| crystal | symmetry | system | lab value | functional | result |
|---|---|---|---|---|---|
| Be₄ZrN₄ | I4/m | (110) surface plane | - | DFT-r2SCAN | surface energy per unit area 1.75 J m-2 |
| PbBiF₇ | P2₁ | - | - | DFT-r2SCAN | avg. Bader vol. (Pb) 13.1 Å3; avg. Bader vol. (Bi) 15.9 Å3; avg. Bader vol. (F) 15.9 Å3 |
| Ni₂MnGa | I4/mmm | - | Ni2MnGa (L2_1, Fm-3m): bulk modulus = 146 GPa | DFT-PBEsol | compression modulus 185 GPa |
| Sc₄GePSe₂ | P2/m | - | - | DFT-r2SCAN | Sc 3d electron count per atom (filled states) 1.8; occupied Sc 3d band center relative to the Fermi level -3.03 eV; Ge 4s electron count per atom (filled states) 1.4; occupied Ge 4s band center relative to the Fermi level -8.71 eV; Ge 4p electron count per atom (filled states) 3.4; occupied Ge 4p band center relative to the Fermi level -2.14 eV |